DFT results

Formula, Functional, Calculated band-gap energy [eV], experimental value
AlN (aluminum nitride), PBEsol0, 6.2, "band gap 6.2 eV (2H, 300 K)"